Ca3MgO4 (Cmmm), interstitial O by the study of a defect (r2SCAN, against HSE06's band edges) -> energy of formation of the defect with the Fermi energy at the gap centre, in the growth limit that favours it 1.60 eV, interstitial formation energy at mid-gap (elemental reference) 0.50 eV
TaS2Cl2 (P-1), interstitial H by the study of a defect (r2SCAN+rVV10, against HSE06's band edges) -> energy of formation of the defect with the Fermi energy at the gap centre, in the growth limit that favours it 1.19 eV
Ga2S3 (P-4m2), P on S's site by the study of a defect (r2SCAN+rVV10, against HSE06's band edges, with one trapped carrier's self-interaction removed) -> energy of formation of the defect with the Fermi energy at the gap centre, in the growth limit that favours it 2.49 eV
W(N₃)₆ (#147), interstitial hydrogen atom (Hᵢ) by the study of a defect (r2SCAN+rVV10, against HSE06's band edges) -> energy of formation of the defect with the Fermi energy at the gap centre, in the growth limit that favours it 0.35 eV
Bi₂₄V₂O₄₁ (bismuth vanadium oxide) (#16), titanium replacing vanadium (Ti_V) by the study of a defect (r2SCAN, against HSE06's band edges) -> energy of formation of the defect with the Fermi energy at the gap centre, in the growth limit that favours it 0.43 eV
Al₁₇O₂₁N₃ (#1), beryllium replacing aluminum (Be_Al) by the study of a defect (r2SCAN, against HSE06's band edges) -> energy of formation of the defect with the Fermi energy at the gap centre, in the growth limit that favours it 2.10 eV
CdIn₄As₄Se (#160), interstitial hydrogen atom (Hᵢ) by the study of a defect (r2SCAN+rVV10, against HSE06's band edges) -> energy of formation of the defect with the Fermi energy at the gap centre, in the growth limit that favours it 1.21 eV
Sr₃TeO₆ (#14), interstitial hydrogen atom (Hᵢ) by the study of a defect (r2SCAN, against HSE06's band edges) -> energy of formation of the defect with the Fermi energy at the gap centre, in the growth limit that favours it 0.83 eV
Y₂ScN₃ (yttrium scandium nitride) (#164), interstitial magnesium atom (Mgᵢ) by the study of a defect (r2SCAN, against HSE06's band edges) -> energy of formation of the defect with the Fermi energy at the gap centre, in the growth limit that favours it 1.86 eV, interstitial formation energy at mid-gap (elemental reference) 1.86 eV